Calculated properties

Compound	Symmetry	System	Method	Remark	Result
Cu2Sb on Si(110)	-	-	r2SCAN with HSE06 band edges	this method failed its lab check	Schottky barrier height for electrons 0.58 eV; Schottky barrier height for holes 0.54 eV
Mn13FeSi2O22	P-3m1	-	HSE06	-	calculated bandgap E_g for a single spin orientation 4.18 eV
zinc-blende ZnS	F4̄3m	hydrogen at an interstitial site	r²SCAN	-	(-/+) thermodynamic transition level above the valence band edge 1.70 eV
monoclinic Sr₃P₁₄	P2₁/c	-	Boltzmann equation in r2SCAN	-	off-diagonal share of the lattice thermal conductivity at 300 K from r2SCAN Boltzmann transport 30.00 %; average frequency-normalised phonon linewidth at 300 K (Boltzmann transport, r2SCAN) 3.00 %
Ba4As2S	I-42d	at 600 K	r2SCAN+rVV10	-	phonon frequency at 50% of cumulative κ_lat (grain size 100 nm) 34 1/cm; phonon frequency at 90% of cumulative κ_lat (grain size 100 nm) 91 1/cm
Sr3RhCmO6	R-3c	-	r²SCAN	-	occupation n_4d per Rh atom 7.3; rhodium 4d band centre (filled states only, valence band top at zero) -2.61 eV; per-atom curium 6d orbital population (occupied states) 1.3; centroid of the occupied Cm 6d PDOS (VBM set to zero) -3.58 eV; per-atom curium 5f orbital population (occupied states) 7.1; centroid of the occupied Cm 5f PDOS (VBM set to zero) -1.39 eV
interface of β-Al₁.₂₅In₀.₂₅Ga₀.₅O₃ with β-(Al₀.₃₇₅Ga₀.₆₂₅)₂O₃ on β-Ga₂O₃(2̄01)	-	-	a dielectric-dependent hybrid + SOC	-	conduction band offset (second layer relative to the first layer) -0.205 eV; calculated energy gap of the first layer 5.958 eV; calculated energy gap of the second layer 5.731 eV
tetragonal ThOs₂Ge₂	I4/mmm	-	r²SCAN	-	lightness in the CIE L*a*b* color space 70; CIELAB a* -2; CIELAB yellow-blue coordinate b* -3; C* 4
monoclinic AgBr₂Cl₆	C2/c	-	HSE06	-	magnitude of the largest Ag magnetic moment within atomic spheres 0.39 μB; magnitude of the largest Cl magnetic moment within atomic spheres 0.13 μB
triclinic At₃Cl₂	P1	-	r2SCAN+rVV10	-	energy above the convex hull 48 meV/atom; density ρ 5.60 g/cm3; ΔE_f with SOC -0.283 eV/atom
monoclinic LiPSeS₂	C2/m	-	r2SCAN shifted to the HSE06 gap	-	n(589 nm) at 19° from c 2.46; refractive index for 589 nm light polarised parallel to the b-axis 2.46; refractive index at 589 nm in a direction 14° from the a axis 2.77
Ti2CoPt	P4/mmm	-	r²SCAN	-	wavelength of the reflectance dip 480 nm; R at the reflectance dip 47 %
InCl₃	-	indium-site zinc in a sheet, 1 in 8	r²SCAN	-	total magnetization of the cell 1 μB; largest single-site spin moment (m_max) 0.106 μB
CaSnO3	Pnma	-	r2SCAN+rVV10, corrected for spin-orbit coupling	-	formation enthalpy -2.6 eV/atom
monoclinic BaAgAuSiTe₄	C2	-	HSE06 + SOC	-	S_undoped(300 K) 92 uV/K; S_undoped(600 K) 46 uV/K; S_undoped(900 K) 36 uV/K
α-quartz GeO2	P3121	interstitial H next to interstitial H	HSE06	-	binding energy E_b for Hᵢ⁺ + Hᵢ⁺ ⇌ (Hᵢ-Hᵢ)²⁺ (positive means attraction) -0.61 eV